According to PBEsol, magnesium cadmium zinc telluride (Mg2CdZnTe4) [P-4m2, No. 115] has a static dielectric constant ε_0 of 10.
At the PBEsol level, MgSiF6 [R-3] shows a static dielectric constant ε_0 of 5.
At the r2SCAN level, Hf1 O6 P2 [Pa-3, No. 205] shows a static dielectric constant ε_0 of 8.
According to r2SCAN, Cd2Zn4S2TeSe3 [C2] (on the lattice of Mg2Zn4S2TeSe3) has a static dielectric constant ε_0 of 9.
At the r2SCAN level, Ba1 C4 N4 Pb1 S4 [C2, No. 5] shows a static dielectric constant ε_0 of 18.
According to PBEsol, Al8PAs6Sb [R3m] (remark: doubtful) has a static dielectric constant ε_0 of 12.
According to r²SCAN+U and HSE06, RbMoO(PO4)Cl [P4/nmm] has a static dielectric constant ε_0 of 8.
According to r2SCAN, ZnMg3S3Se [R3m] (+0.5% biaxial strain in the (11-20) plane) has a static dielectric constant ε_0 of 7.